First-principles data

Task: estimate the DFT (LDA) result for the Co-Cu-Ga compound CoCuGa2 (I-4m2).
Answer: cell volume V 95.06 Å³, number of formula units Z 2 and volume per atom 11.88 Å³